First-principles data

NiIr2 (Cmcm) | PBEsol | unit cell volume (12 atoms): 155.4 Å³
α-hafnium | WC | volume of the unit cell (2 atoms): 43.54 Å³ | volume per atom: 21.77 Å³
Pt2S2SeTe (Cm) | optB88-vdW | volume of the conventional unit cell: 253.7 Å³ | number of formula units Z: 2
tetragonal germanium dioxide | SevenNet-0 (machine-learned potential) | unit-cell volume (Z = 2): 58.49 Å³
GeSnO3 (Amm2) | MACE-MPA-0 (machine-learned potential) | conventional cell volume (Z = 2): 139.1 Å³
K2NiF4-type dicalcium silicate | MACE-MPA-0 (machine-learned potential) | volume of the unit cell: 152.9 Å³ | number of atoms in the cell: 14 | volume per atom: 10.92 Å³
HgCdTe2 (Pmn21) | PBEsol+D3 | unit cell volume: 269.0 Å³ | number of formula units Z: 2
CuZr2 (I4/mmm) | PBEsol | cell volume V: 112.0 Å³ | number of atoms in the cell: 6
Cu4YLaSi4 (Cmmm) | PET-OMat-S (machine-learned potential) | unit-cell volume (Z = 2): 329.3 Å³
RaCa7W7MoO32 (C2) | r2SCANh | unit-cell volume (Z = 2): 1300 Å³
Ca6SnTe7F42 (R3) | r2SCAN | unit cell volume (hexagonal axes): 3069 Å³ | number of formula units Z: 3
TiZr2GeO8 (Pmmm) | r2SCAN | cell volume V: 137.9 Å³ | number of atoms in the cell: 12
ScFe3B4 (Cmcm) | r2SCAN | volume of the unit cell (32 atoms): 286.4 Å³ | volume per atom: 8.950 Å³
face-centered cubic ruthenium | LDA | cell volume V (4 atoms): 52.51 Å³
Ti2HfCN2 (Imm2) | r2SCAN | volume of the unit cell: 126.1 Å³ | number of formula units Z: 2
tetragonal WSi2 (I4/mmm) | PET-MAD-S 1.6 (machine-learned potential) | cell volume: 79.98 Å³ | number of atoms in the cell: 6